First-principles data

NaLi2PSe4 [I-42m] by r2SCAN -> computed direct band gap 1.79 eV
Y₂NiRhAl₄ [Amm2, orthorhombic] by r2SCAN -> shear modulus 53.1 GPa, E-modulus 135 GPa, Poisson's ratio σ 0.27, mass density 5.07 g/cm3, bulk modulus −V(∂P/∂V) 93.9 GPa, universal anisotropy index (5G_V/GR + KV/KR − 6) 0.70
La₃Pd₂Ga₉ [Immm, orthorhombic] by r2SCAN -> intraband plasma frequency 2.87 eV, Fermi velocity vF (rms) 4.77 ×10⁵ m/s, ρλ 30.1 ×10⁻¹⁶ Ω m², lowest plasma frequency ωp 2.64 eV, largest principal plasma frequency 3.27 eV, ρ × λ (best axis) 23.8 ×10⁻¹⁶ Ω m²
GdPdSbO₆ [P312, trigonal] by r2SCAN -> energy above hull (E_hull) 0.0 meV per atom, cohesion energy 4.96 eV per atom, mass density 6.87 g/cm3, heat of formation with spin-orbit effects included -1.877 eV per atom